DFT results

Q: What does r2SCAN+rVV10 give for ReCs₃Cl₈ (P6₃mc, No. 186)?
A: The Cs 5p PDOS per atom integrated over occupied states is 6.0, the normalized first moment of the occupied Cs 5p projected density of states about the VBM is -6.53 eV, the Re 5d PDOS per atom integrated over occupied states is 4.8, the normalized first moment of the occupied Re 5d projected density of states about the VBM is -3.52 eV, the Cl 3p PDOS per atom integrated over occupied states is 5.5 and the normalized first moment of the occupied Cl 3p projected density of states about the VBM is -2.10 eV.

Task: estimate the r²SCAN result for SrAg2SiSSe3 (P1).
Answer: formation energy -0.91 eV atom⁻¹

Task: estimate the r²SCAN result for the (11-20) surface of MgZn7O8 (P3m1) (ending in Zn4O4 over MgZn3O4 and, on the other side, ending in MgZn3O4 over Zn4O4).
Answer: surface energy averaged over both terminations 1.21 J m⁻² and average isotropic surface stress (positive = tensile) -0.6 N/m

Q: What does HSE06 give for Sr2InNbO6 (P21/c)?
A: The calculated smallest direct band-gap energy E_g,dir is 5.43 eV and the calculated energy gap including spin-orbit interaction is 5.27 eV.